{"compound": "Ba2MgUSe5", "space_group": "Cmc2_1", "method": "r2SCAN+rVV10", "formation energy relative to the convex hull [meV atom⁻¹]": 22, "cohesive energy of the solid [eV per atom]": 4.80, "ρ [g/cm³]": 5.80}